DFT results

According to r²SCAN+DMFT at 600 K, paramagnetic, Ni3(AsO4)2 [Cmce] has a max. local √⟨m_z²⟩ (DMFT) of 1.91 μ_B, a DMFT long-time local moment along one axis in the paramagnetic state, maximum over sites of 1.88 μ_B and a paramagnetic bandgap E_g calculated with DMFT of 4.4 eV.